crystal  space group  functional  photon energy at which the direct absorption coefficient reaches 1 μm⁻¹ [eV]  theoretical offset of the absorption onset above the band gap [eV]  photon energy at which the direct absorption coefficient reaches 10 μm⁻¹ [eV]  α_direct at λ = 589 nm [per μm]  ideal PCE at 0.5 μm absorber thickness (direct transitions only) [%]
PbMgCr2O8  P-3m1, no. 164  r²SCAN shifted to the HSE06 gap  3.68  0.05  4.00  0.00  0.6
YbB2O4Cl  P-1, no. 2  r²SCAN shifted to the HSE06 gap  3.03  0.01  3.07  0.00  4.2
LiNbO3-type LiUO3  -  r²SCAN+U shifted to the HSE06 gap  4.08  0.36  5.17  0.00  0.1
CsH2I  Pmmn, no. 59  r²SCAN+rVV10 shifted to the HSE06 gap  5.47  0.09  5.81  0.00  0.0
MgSe2O6F2  P-3  r²SCAN+rVV10 shifted to the HSE06 gap  6.19  0.28  6.81  0.00  0.0
Ba2CoB6O12  R-3, no. 148  r²SCAN+U shifted to the HSE06 gap  6.15  1.22  7.57  0.00  0.0
Ca2FeAlO5  Ima2, no. 46  r²SCAN+U shifted to the HSE06 gap  3.58  0.30  4.76  0.00  1.1
C6H16MgO8  P2_1/c, no. 14  r²SCAN+rVV10 shifted to the HSE06 gap  7.28  0.03  7.53  0.00  0.0
AgGeF5  C2/c, no. 15  r²SCAN shifted to the HSE06 gap  4.70  0.58  7.37  0.00  0.0
AgInF6  R-3, no. 148  r²SCAN shifted to the HSE06 gap  2.88  0.03  2.99  0.00  4.1
Tl2Ge3Br8  C2/m, no. 12  r²SCAN+rVV10 shifted to the HSE06 gap  3.10  0.21  3.55  0.00  3.5
NaAm(CO3)2  Pmc2_1, no. 26  r²SCAN shifted to the HSE06 gap  3.39  0.18  3.41  0.00  1.5
Ca2PbHgCl8  P2/m, no. 10  r²SCAN+rVV10 shifted to the HSE06 gap  4.10  0.37  4.20  0.00  0.0
Fe2(OH)3Cl  P2_1/c, no. 14  r²SCAN+U shifted to the HSE06 gap  3.88  0.53  6.14  0.00  0.1
Rb3CaMg2Br9  P-3m1  r²SCAN+rVV10 shifted to the HSE06 gap  5.27  0.44  6.09  0.00  0.0
KSrFeF6  P312  r²SCAN+U shifted to the HSE06 gap  5.52  0.01  6.11  0.00  0.0
BaLuIO6  P312  r²SCAN shifted to the HSE06 gap  4.85  0.68  5.37  0.00  0.0
C22H24La2O16  P-1  r²SCAN+rVV10 shifted to the HSE06 gap  4.73  0.10  4.73  0.00  0.0
BeGaAlSe4  I-4, no. 82  r²SCAN shifted to the HSE06 gap  3.38  0.18  3.75  0.00  1.7
C18H16F4N2  P-1, no. 2  r²SCAN+rVV10 shifted to the HSE06 gap  4.18  0.01  4.40  0.00  0.0
Ba3Ca3Mo2N8  P212121  r²SCAN shifted to the HSE06 gap  3.36  0.06  3.58  0.00  2.0
Sr4Ta2O9  P2_1/c, no. 14  r²SCAN shifted to the HSE06 gap  5.55  0.25  5.80  0.00  0.0
Ag3BiF6  P21/c  r²SCAN shifted to the HSE06 gap  4.25  0.32  4.53  0.00  0.0
K2TlGaCl4  P2/m, no. 10  r²SCAN+rVV10 shifted to the HSE06 gap  4.48  0.14  4.98  0.00  0.0